## Cl1 La1 Mo1 O4 (space group P21/c, No. 14)
r2SCAN results
mean Bader charge (La): 2.26 e
mean Bader charge (Mo): 2.79 e
mean Bader charge (O): -1.07 e
mean Bader charge (Cl): -0.75 e

## ordered Sr2.5Ca0.5Bi2 (space group C2/m, No. 12)
r²SCAN+rVV10 results
mean Bader charge (Sr): 1.35 e
mean Bader charge (Ca): 1.37 e
mean Bader charge (Bi): -2.03 e

## Cl3 Cu1 H4 N1 (space group P-4m2, No. 115)
r²SCAN+U results
mean Bader charge (N): -1.14 e
mean Bader charge (H): 0.49 e
mean Bader charge (Cu): 0.95 e
mean Bader charge (Cl): -0.59 e

## Rb2Li2PbO4 (rubidium lithium lead oxide) (space group C2/m, No. 12)
r2SCAN results
mean Bader charge (Rb): 0.82 e
mean Bader charge (Li): 0.88 e
mean Bader charge (Pb): 1.96 e
mean Bader charge (O): -1.34 e

## Ca1 Ge2 Mn1 O7 (space group C2, No. 5)
r²SCAN+U results
mean Bader charge (Ca): 1.62 e
mean Bader charge (Mn): 2.10 e
mean Bader charge (Ge): 2.49 e
mean Bader charge (O): -1.24 e

## Ba2P3 (barium phosphide) (space group P21/c, No. 14)
r²SCAN+rVV10 results
mean Bader charge (Ba): 1.32 e
mean Bader charge (P): -0.88 e

## S2 Se1 Sn3 (space group P-3m1, No. 164)
r²SCAN+rVV10 results
mean Bader charge (Sn): 1.00 e
mean Bader charge (Se): -0.92 e
mean Bader charge (S): -1.05 e

## Y2RhAs2 (yttrium rhodium arsenide) (space group P63/mmc, No. 194)
r2SCAN results
mean Bader charge (Y): 1.82 e
mean Bader charge (Rh): -0.91 e
mean Bader charge (As): -1.37 e

## La3Re2O9 (lanthanum rhenium oxide) (space group P-1, No. 2)
r2SCAN results
mean Bader charge (La): 2.22 e
mean Bader charge (Re): 2.19 e
mean Bader charge (O): -1.23 e

## Sr2Ag4SnSb3 (space group P-4m2)
r²SCAN+rVV10 results
mean Bader charge (Sr): 1.45 e
mean Bader charge (Ag): -0.30 e
mean Bader charge (Sn): 0.03 e
mean Bader charge (Sb): -0.57 e

## Mg3In2S6 (magnesium indium sulfide) (space group P3m1, No. 156)
r²SCAN+rVV10 results
mean Bader charge (Mg): 1.68 e
mean Bader charge (In): 1.43 e
mean Bader charge (S): -1.31 e

## F1 Mg1 Sb1 Sr1 (space group P4/nmm, No. 129)
r2SCAN results
mean Bader charge (Sr): 1.62 e
mean Bader charge (Mg): 1.55 e
mean Bader charge (Sb): -2.28 e
mean Bader charge (F): -0.89 e

## KBa2TcO6 (potassium barium technetium oxide) (space group P21/c, No. 14)
r2SCAN results
mean Bader charge (K): 0.82 e
mean Bader charge (Ba): 1.63 e
mean Bader charge (Tc): 2.74 e
mean Bader charge (O): -1.14 e

## intermetallic Ca2NiRhSn4 (space group Amm2, No. 38)
r2SCAN results
mean Bader charge (Ca): 1.36 e
mean Bader charge (Ni): -0.68 e
mean Bader charge (Rh): -1.16 e
mean Bader charge (Sn): -0.22 e

## Ba3As4P (space group Pnma)
r²SCAN+rVV10 results
mean Bader charge (Ba): 1.31 e
mean Bader charge (As): -0.91 e
mean Bader charge (P): -0.27 e

## intermetallic Ti2Ni9Zn (space group P4/mmm, No. 123)
r2SCAN results
mean Bader charge (Ti): 1.45 e
mean Bader charge (Ni): -0.36 e
mean Bader charge (Zn): 0.31 e

## LaBiS (lanthanum bismuth sulfide) (space group I4/mmm, No. 139)
r²SCAN+rVV10 results
mean Bader charge (La): 1.78 e
mean Bader charge (Bi): -0.44 e
mean Bader charge (S): -1.34 e

## intermetallic BaAg4Sn (space group F-43m, No. 216)
r2SCAN results
mean Bader charge (Ba): 1.21 e
mean Bader charge (Ag): -0.21 e
mean Bader charge (Sn): -0.37 e

## LaVSi3 (lanthanum vanadium silicide) (space group P63/mmc, No. 194)
r2SCAN results
mean Bader charge (La): 1.48 e
mean Bader charge (V): 0.84 e
mean Bader charge (Si): -0.77 e

## intermetallic FeNi6Pd (space group P4/mmm, No. 123)
r2SCAN results
mean Bader charge (Fe): 0.52 e
mean Bader charge (Ni): -0.02 e
mean Bader charge (Pd): -0.39 e

## Mg5Pd (space group P-62m)
r2SCAN results
mean Bader charge (Mg): 1.26 e
mean Bader charge (Pd): -4.19 e

## intermetallic Pd4Au4Zn (space group I4/mmm, No. 139)
r2SCAN results
mean Bader charge (Pd): -0.01 e
mean Bader charge (Au): -0.17 e
mean Bader charge (Zn): 0.71 e

## intermetallic AgIn5Sn (space group C2/c, No. 15)
r2SCAN results
mean Bader charge (Ag): -0.30 e
mean Bader charge (In): 0.08 e
mean Bader charge (Sn): -0.11 e

## intermetallic SrPd4Sn12 (space group Im-3, No. 204)
r2SCAN results
mean Bader charge (Sr): 1.40 e
mean Bader charge (Pd): -0.87 e
mean Bader charge (Sn): 0.17 e